Computed values

linear response in r²SCAN gives La4P3Se (space group Cmmm) a λep of 0.19.

linear response in PBEsol predicts that Sc2SbO (space group Pmmn) (remark: relaxed again into space group P4/nmm) has a λep of 0.36.

linear response in r²SCAN gives orthorhombic V5WSi2 (space group Pmn21) a λep of 1.33.

linear response in r²SCAN predicts that tetragonal CaIn (space group I4/mmm) has a λep of 0.33.